Formula; Symmetry; Theory; Result
Ag2AlTeSe4; P1; r2SCAN+rVV10; "volume-normalized absorption cross section of a small nanosphere in water (400–700 nm) 10 μm²/μm³; volume-normalized absorption cross section of a small nanosphere in water (700–1350 nm) 5.8 μm²/μm³"
LaRu2Zn3; P6/mmm, no. 191; PBEsol+SOC; mean density of states in a window of roughly ±0.2 eV centred on EF 0.792 states/eV per atom
K2HfBr6; P21/c; r2SCAN+rVV10; "average Bader volume of K 21.9 Å³; average Bader volume of Hf 12.4 Å³; average Bader volume of Br 38.6 Å³"
Zr2VIr3; P6_3/mmc, no. 194; r2SCAN; E_form -0.86 eV atom⁻¹